DFT results

With r2SCAN meta-GGA, we obtain for Ca2Ru4Ge2AsP in Amm2 a unit-cell volume of 349.6 Å³ and a number of formula units Z of 2.
With HSE06+D3, we obtain for HgBeTe2 in I-42d a cell volume V of 423.7 Å³ and a number of atoms in the cell of 16.